Computed values

tetragonal Hg2Mg3S5 (space group #119) was studied in PBEsol, where its unit cell volume equals 473.5 Å³ and its number of formula units Z equals 2. tetragonal SnMg2GeN4 (space group #82) was studied in r2SCAN, where its cell volume V equals 205.0 Å³, its number of formula units Z equals 2 and its volume per atom equals 12.81 Å³. Within r²SCAN+rVV10, triclinic Hf3S5 (space group #2) is found to have a volume of the unit cell (32 atoms) of 656.6 Å³. Within r2SCAN, tetragonal Al3Cr4Ta (space group #123) is found to have a unit-cell volume (Z = 1) of 114.8 Å³. Within MACE-MPA-0 (machine-learned potential), cubic Ga2PtLi (space group #225) is found to have a unit cell volume (16 atoms) of 233.1 Å³ and a volume per atom of 14.57 Å³. Within rev-vdW-DF2, orthorhombic CF4 (space group #43) (remark: doubtful) is found to have a unit cell volume (Z = 8) of 523.2 Å³. Within PBE, tetragonal AlYScN3 (space group #107) is found to have a volume of the conventional unit cell of 144.1 Å³ and a number of atoms in the cell of 12. monoclinic K3CsSi2As4 (space group #12) was studied in r²SCAN+rVV10, where its volume of the conventional unit cell equals 1222 Å³, its number of formula units Z equals 4 and its volume per atom equals 30.56 Å³. Within rev-vdW-DF2, rhombohedral BiTaNa2O6 (space group #146) is found to have a unit cell volume (hexagonal axes) of 379.7 Å³, a number of formula units Z of 3 and a volume per atom of 12.66 Å³. Within PET-MAD-S 1.6 (machine-learned potential), orthorhombic Al2Ga3As2Sb3 (space group #44) is found to have a unit cell volume of 530.4 Å³ and a number of formula units Z of 2. GdFeO3-type RhBiO3 was studied in r2SCAN, where its conventional cell volume (Z = 4) equals 244.2 Å³. Within SevenNet-l3i5 (machine-learned potential), tetragonal Rh2NpGe2 (space group #139) is found to have a unit cell volume of 179.5 Å³ and a number of formula units Z of 2. Within SevenNet-l3i5 (machine-learned potential), cubic IrTl3F6 (space group #225) is found to have a cell volume V of 809.6 Å³, a number of formula units Z of 4 and a volume per atom of 20.24 Å³. cubic Ti3SiGe4 (space group #215) was studied in PBEsol, where its volume of the conventional unit cell equals 189.3 Å³ and its number of formula units Z equals 1. Within MACE-MPA-0 (machine-learned potential), orthorhombic HfSrS3 (space group #63) is found to have a unit cell volume (40 atoms) of 947.4 Å³. Within PET-OMAD-S (machine-learned potential), monoclinic AlIn3Sb3As (space group #6) is found to have a unit-cell volume of 252.0 Å³ and a number of formula units Z of 1. HoAg2Al (space group Fm-3m) was studied in r2SCAN, where its volume of the conventional unit cell equals 309.1 Å³ and its number of atoms in the cell equals 16. BaCrAs (space group P4/nmm) was studied in r2SCAN, where its conventional cell volume equals 156.5 Å³, its number of formula units Z equals 2 and its volume per atom equals 26.08 Å³. tetragonal ZnAg2Mg (space group #123) was studied in PET-OMat-S (machine-learned potential), where its volume of the conventional unit cell (4 atoms) equals 69.15 Å³. Within r²SCAN+D3(BJ), rhombohedral AlCu2Ca (space group #166) is found to have a volume of the conventional unit cell (hexagonal axes, Z = 3) of 225.1 Å³. Within HSE06, cubic BP (space group #220) is found to have a unit cell volume (Z = 12) of 273.4 Å³ and a volume per atom of 11.39 Å³. Within SevenNet-l3i5 (machine-learned potential), NiHfF6 (space group Fm-3m) is found to have a cell volume of 525.6 Å³ and a number of formula units Z of 4. Within GFN1-xTB (tight binding), tetragonal Bi2Se (space group #141) is found to have a cell volume (Z = 4) of 363.0 Å³. Within vdW-DF2, rhombohedral TlLaS2 (space group #160) is found to have a cell volume V (hexagonal axes, 12 atoms) of 384.2 Å³. orthorhombic InNi6Te2 (space group #63) was studied in r²SCAN+rVV10, where its unit cell volume (36 atoms) equals 537.5 Å³. Within r²SCAN+D3, cubic Se (space group #221) is found to have a unit cell volume of 21.91 Å³ and a number of atoms in the cell of 1. Within r2SCAN, Mn3Fe2Si3 (space group P63/mcm) is found to have a cell volume of 194.7 Å³ and a number of formula units Z of 2. Cs2SCl2Br4 (space group I4/mmm) was studied in PET-MAD-S 1.6 (machine-learned potential), where its volume of the unit cell (18 atoms) equals 599.8 Å³. orthorhombic PdTi2B2 (space group #65) was studied in HSE06, where its cell volume equals 112.1 Å³ and its number of formula units Z equals 2. Within r²SCAN+rVV10, rhombohedral Sr2SeS (space group #166) is found to have a cell volume V (hexagonal axes) of 345.2 Å³, a number of formula units Z of 3 and a volume per atom of 28.77 Å³. Within r2SCAN, orthorhombic Na4(SeO4)2·3H2O (space group #43) is found to have a volume of the conventional unit cell (184 atoms) of 2041 Å³ and a volume per atom of 11.09 Å³. Within r2SCAN, rhombohedral PmLiS2 (space group #166) is found to have a cell volume V (hexagonal axes) of 261.8 Å³ and a number of atoms in the cell of 12.